the crystalline Hf₃AlN₄/a-Al₂O₃ interface, with 4.5 O/nm² at the interface was studied in r2SCAN (remark: a learned potential made the glass; this method failed its lab check), where its eWF equals 3.956 eV.